Ca₃Hf₂O₇(100) slab in Cmc2₁ / DFT (r2SCAN) / surface semilocal ionisation energy 4.96 eV / surface semilocal electron affinity -0.08 eV